First-principles data

aluminum phosphide (111)B [F4̄3m] on aluminum arsenide (111)A [F4̄3m], fit 3 | r2SCAN+rVV10 (remark: not checked against measurements) | band offset VBM(film) − VBM(substrate) -0.64 eV | band offset CBM(film) − CBM(substrate) -0.43 eV
AgInCr4S8 in F-43m | HSE06 hybrid DFT | calculated E_g 1.29 eV
CuS₃O₉ in Cc, #9 | r2SCAN meta-GGA | per-atom electron population of the occupied Cu(3d) states 9.2 | normalized first moment of the occupied Cu 3d projected density of states about the VBM -1.88 eV | per-atom electron population of the occupied S(3p) states 1.6 | normalized first moment of the occupied S 3p projected density of states about the VBM -6.09 eV | per-atom electron population of the occupied O(2p) states 4.8 | normalized first moment of the occupied O 2p projected density of states about the VBM -3.55 eV
Pd₅SbAs in P4/mmm, #123 | r2SCAN meta-GGA | As quadrupolar coupling constant C_Q (absolute value) 16.6 MHz | highest NQR transition frequency for As 8.29 MHz
Mg₆Rh₅ in Immm, #71 | r2SCAN meta-GGA | unscreened plasma frequency 4.55 eV | root-mean-square Fermi velocity 5.36 ×10⁵ m/s | λ × ρ_0 13.7 ×10⁻¹⁶ Ω m² | minimum plasma energy ħω_p 3.89 eV | maximum plasma energy ħω_p 4.86 eV | ρλ product along the best axis 11.6 ×10⁻¹⁶ Ω m²
PrHg(110) [Pm3̄m]/cadmium selenide (110) [F4̄3m] stack | r2SCAN+rVV10 (remark: this method failed a lab check: work of separation) | work of interfacial separation 1.45 J/m2
CdTi₂O₅ in Cmcm, #63 | HSE06 hybrid DFT | calculated E_g 4.23 eV
In₃Al₂As₃Sb₂ in R3m, #160, (101̄0) biaxial strain, ε = -1.5% | r2SCAN meta-GGA | a-axis lattice constant 4.351 Å | lattice parameter c 52.41 Å | theoretical density 5.093 g/cc | mean nearest-neighbour distance 2.586 Å | shortest bond length from As to its first coordination sphere 2.435 Å | maximum first-shell bond length around arsenic 2.645 Å
GeBr2 in P21/c | r2SCAN+rVV10 | E above hull 0.0 meV/atom | cohesion energy 2.90 eV per atom | theoretical density 4.32 g/cc
HfZr2Ni2 in P4/mbm | r2SCAN meta-GGA | DOS at the Fermi level (SOC included) 1.03 per eV per atom | atomisation energy per atom including spin-orbit effects 5.59 eV per atom
Y2ScRuGa3Ge2 in Amm2 | r2SCAN meta-GGA | mean Y Bader volume 15.5 Å³ | mean Sc Bader volume 11.9 Å³ | mean Ru Bader volume 22.4 Å³ | mean Ga Bader volume 17.6 Å³ | mean Ge Bader volume 26.3 Å³
L12 Pt3In in Pm-3m | SG4 | D(E) averaged from about 0.2 eV below to about 0.2 eV above E_F 0.772 states/eV per atom | mean magnitude of the group velocity on the Fermi surface 3.853 10⁵ m/s
Si substituting for Ge at the NiGe(001)/Ge(001) interface, areal density 1.03 × 10¹⁴ cm⁻² | r2SCAN meta-GGA (remark: the contact is strongly strained; an idealized interface; this method failed its lab check) | energy change on moving the impurity from the main interface site to a substitutional site in the germanium interior 0.41 eV | energy change on moving the dopant from the main interface site to the Ge lattice site in the seventh atomic layer on the Ge side 0.43 eV | E_rel (substitutional, Ge atomic layer 3, main interface site = 0) 0.38 eV | site energy w.r.t. the main interface site (substitutional, 1st Ge atomic layer) 0.37 eV | substitutional impurity energy on the germanium site in the sixth atomic plane of NiGe, referenced to the principal interface site 0.00 eV | dopant energy on the Ge sublattice deep inside NiGe, relative to the primary interface site 0.08 eV
orthorhombic LaFeO₃ | r2SCAN meta-GGA | Néel temperature 663 K | T_MF 903 K | T_CW -831 K | magnon bandwidth 103 meV | maximum magnon velocity 36 km/s [lab value: Néel temperature 750 K (thermomagnetic analysis), Curie-Weiss temperature -2000 K (very approximate, Curie-Weiss law poorly obeyed)]
SrY₂O₄ in Cmcm, #63, V_{O}, Wyckoff 4c, x = 0, y = 0.45, z = 0.25, in the chemical potential limit that most favors the defect | r2SCAN with HSE06 band edges (remark: further charges may be stable) | formation energy E_f of the defect with charge +2 for a Fermi level at the top of the valence band -6.18 eV | formation energy E_f of the defect with charge +1 for a Fermi level at the top of the valence band -3.24 eV | formation energy E_f of the defect with charge 0 for a Fermi level at the top of the valence band 1.27 eV
Li2BaSnTe4 in I-42m | r2SCAN+rVV10 | average volume per atom 33.2 Å3/atom
TiNb₂Ru₃ in P3̄m1, #164 | r2SCAN+SOC | D(E) averaged from about 0.2 eV below to about 0.2 eV above E_F 1.248 states/eV per atom
SrGeOSe₂ in P2₁2₁2₁, #19, at 300 kelvin | r2SCAN meta-GGA | frequency at 50% cumulative lattice thermal conductivity 32 cm-1 | frequency at 90% cumulative lattice thermal conductivity 214 cm-1
BaTi4(PO4)6 in R-3, (10-14) surface, ending in Ti2O4 over O | r2SCAN meta-GGA | calculated E_g,surf 2.57 eV
Ni₃PtO₆ in P2₁/c, #14 | r2SCAN+U | average volume per atom 9.9 Å3/atom
Mo₀.₉₅Pt₀.₀₅S₂ in R3m, #160, configurationally random alloy | r2SCAN+rVV10 | alloy mixing energy E_mix 24.5 meV/atom | regular-solution coefficient of the mixing energy 1.549 eV per shared site | net spin magnetization 0.00 Bohr magnetons per atom | theoretical density 5.02 g/cc | (V − V_Vegard)/V_Vegard 0.9 %
ZrSnF₆ in P2/c, #13, Nb_{Zr} | r2SCAN+rVV10 with HSE06 band edges | trap level E_t − E_v (0/-) 3.75 eV
Mg₂Pt₃O₈ in C2/m, #12, Hᵢ | r2SCAN with HSE06 band edges | zero-phonon line for hole capture in charge state 0 2.01 eV
Ba₂PtF₆ in Cmce, #64 | HSE06 hybrid DFT | calculated E_g 4.66 eV
SrBiO₃ in C2/c, #15, conduction electrons | r2SCAN with spin–orbit coupling (remark: The undoped crystal's own electrons and holes change the coefficient by 10 μV/K or more up to 10¹⁸ per cm³ at 900 K, and the second set's often at heavier doping and lower temperature too. Those values hang on the gap, and on giving electrons and holes the same relaxation time. r2SCAN usually makes a gap too narrow. HSE06 gives these bands a gap of 1.29 eV) | (S²σ/τ)_max at T = 600 K subject to abs(S) ≥ 100 μV/K 17 ×10¹⁰ W/(m K² s)
ScNiGaN in P4/nmm, #129 | r2SCAN meta-GGA | per-atom electron population of the occupied Ga(4p) states 2.0 | gallium 4p band centre (filled states only, Fermi level at zero) -3.79 eV | per-atom electron population of the occupied N(2p) states 4.2 | nitrogen 2p band centre (filled states only, Fermi level at zero) -4.61 eV
Y₂OS₂ in P2₁/c, #14, Nd_{Y}, 4e (0.36, 0.55, 0.25), under optimal growth conditions for forming this defect | r2SCAN with HSE06 band edges | formation energy (E_F = E_g/2) 0.29 eV
B₂NAs in R3m, #160 | HSE06 hybrid DFT | average volume per atom 9.6 Å3/atom
Tl₂Ca(SeO₃)₂ in C2/m, #12 | r2SCAN+rVV10 | V_zz(Se) -33.1 ×10²¹ V/m² | asymmetry parameter of the electric field gradient at Se 0.03
interface of Na₀.₅Ag₀.₅NbO₃ with sodium tantalate on Na₀.₅Ag₀.₅NbO₃(001) | a dielectric-dependent hybrid with spin–orbit coupling (remark: this method failed a lab check: barrier for electrons) | band offset CBM(second layer) − CBM(first layer) 0.908 eV
GaAl₂N₃ in Cm, #8 | r2SCAN meta-GGA | average Ga vibrational frequency ω_av 247 cm-1 | average Al vibrational frequency ω_av 433 cm-1 | average N vibrational frequency ω_av 617 cm-1
Cd₂HgSe₂Te in Cm, #8, P_{Se} (site 3 of 4), 1-in-12 replacement | r2SCAN+D3(BJ)+SOC (remark: doubtful: it includes the strain energy of another functional's geometry) | substitutional energy 1.77 eV